Simulation summary

formula	space group	method	result
francisite (BiCu₃O₂(SeO₃)₂Cl)	-	r²SCAN+U+rVV10	principal component of the electric field gradient at the chlorine site -4.66 ×10²¹ V/m²; EFG asymmetry parameter η at the Cl site 0.05; magnitude of e²qQ/h at the Cl site 9.20 MHz; highest-frequency Cl NQR line 4.60 MHz
Sr₂Ge₂Bi	Cmmm	r²SCAN+rVV10	principal component of the electric field gradient at the strontium site -2.10 ×10²¹ V/m²; EFG asymmetry parameter η at the Sr site 0.81; magnitude of e²qQ/h at the Sr site 15.5 MHz; highest-frequency Sr NQR line 2.44 MHz; principal component of the electric field gradient at the germanium site -11.1 ×10²¹ V/m²; EFG asymmetry parameter η at the Ge site 0.01
CrTiS₃	R3̄	r2SCAN meta-GGA	principal component of the electric field gradient at the chromium site -0.01 ×10²¹ V/m²; principal component of the electric field gradient at the titanium site 0.40 ×10²¹ V/m²; EFG asymmetry parameter η at the Ti site 0.00; magnitude of e²qQ/h at the Ti site 2.40 MHz; highest-frequency Ti NQR line 0.515 MHz; principal component of the electric field gradient at the sulfur site -4.58 ×10²¹ V/m²
PdZnInGa	I4mm	r2SCAN meta-GGA	principal component of the electric field gradient at the palladium site 2.40 ×10²¹ V/m²; EFG asymmetry parameter η at the Pd site 0.00; magnitude of e²qQ/h at the Pd site 38.3 MHz; highest-frequency Pd NQR line 11.5 MHz; principal component of the electric field gradient at the zinc site -0.10 ×10²¹ V/m²; EFG asymmetry parameter η at the Zn site 0.09
C₁₆H₁₇BrO₄	P2₁	r²SCAN+rVV10	principal component of the electric field gradient at the bromine site 72.7 ×10²¹ V/m²; EFG asymmetry parameter η at the Br site 0.05; magnitude of e²qQ/h at the Br site 543 MHz; highest-frequency Br NQR line 271 MHz
NaVO₂	C2/m	r²SCAN+U	principal component of the electric field gradient at the sodium site -1.23 ×10²¹ V/m²; EFG asymmetry parameter η at the Na site 0.17; magnitude of e²qQ/h at the Na site 3.10 MHz; highest-frequency Na NQR line 1.56 MHz; principal component of the electric field gradient at the vanadium site -6.40 ×10²¹ V/m²; EFG asymmetry parameter η at the V site 0.91
La8Ir5Pd	I-4	r2SCAN meta-GGA	principal component of the electric field gradient at the palladium site -9.85 ×10²¹ V/m²; EFG asymmetry parameter η at the Pd site 0.00; magnitude of e²qQ/h at the Pd site 157 MHz; highest-frequency Pd NQR line 47.1 MHz
Rh₂ZnGa	P4/mmm	r2SCAN meta-GGA	principal component of the electric field gradient at the rhodium site -2.45 ×10²¹ V/m²; EFG asymmetry parameter η at the Rh site 0.92; principal component of the electric field gradient at the zinc site -0.92 ×10²¹ V/m²; EFG asymmetry parameter η at the Zn site 0.00; magnitude of e²qQ/h at the Zn site 2.71 MHz; highest-frequency Zn NQR line 0.814 MHz
ScPd₄	Imma	r2SCAN meta-GGA	principal component of the electric field gradient at the scandium site 0.73 ×10²¹ V/m²; EFG asymmetry parameter η at the Sc site 0.23; magnitude of e²qQ/h at the Sc site 3.89 MHz; highest-frequency Sc NQR line 0.829 MHz
antimony selenide bromide	Pnma	r²SCAN+rVV10	principal component of the electric field gradient at the bromine site -20.2 ×10²¹ V/m²; EFG asymmetry parameter η at the Br site 0.43; magnitude of e²qQ/h at the Br site 151 MHz; highest-frequency Br NQR line 77.8 MHz
V₅Mo₄Re	P4/mmm	r2SCAN meta-GGA	principal component of the electric field gradient at the rhenium site -4.21 ×10²¹ V/m²; EFG asymmetry parameter η at the Re site 0.00; magnitude of e²qQ/h at the Re site 198 MHz; highest-frequency Re NQR line 59.3 MHz
ZrPd6Zn	P4/mmm	r2SCAN meta-GGA	principal component of the electric field gradient at the zirconium site -3.34 ×10²¹ V/m²; EFG asymmetry parameter η at the Zr site 0.00; magnitude of e²qQ/h at the Zr site 14.2 MHz; highest-frequency Zr NQR line 4.26 MHz; principal component of the electric field gradient at the zinc site 0.81 ×10²¹ V/m²; EFG asymmetry parameter η at the Zn site 0.00
NpCu₄Al₈	I4/mmm	r2SCAN meta-GGA	principal component of the electric field gradient at the copper site -2.47 ×10²¹ V/m²; EFG asymmetry parameter η at the Cu site 0.74; magnitude of e²qQ/h at the Cu site 13.1 MHz; highest-frequency Cu NQR line 7.14 MHz
Ni₆Pt₅Ge	Immm	r2SCAN meta-GGA	principal component of the electric field gradient at the germanium site 5.25 ×10²¹ V/m²; EFG asymmetry parameter η at the Ge site 0.00; magnitude of e²qQ/h at the Ge site 24.9 MHz; highest-frequency Ge NQR line 4.14 MHz
Ca3TeO6	R3	r2SCAN meta-GGA	principal component of the electric field gradient at the tellurium site 0.21 ×10²¹ V/m²; EFG asymmetry parameter η at the Te site 0.00
SrRh2Si	Pmmn	r2SCAN meta-GGA	principal component of the electric field gradient at the strontium site -5.07 ×10²¹ V/m²; EFG asymmetry parameter η at the Sr site 0.93; magnitude of e²qQ/h at the Sr site 37.4 MHz; highest-frequency Sr NQR line 5.77 MHz; principal component of the electric field gradient at the rhodium site -6.90 ×10²¹ V/m²; EFG asymmetry parameter η at the Rh site 0.40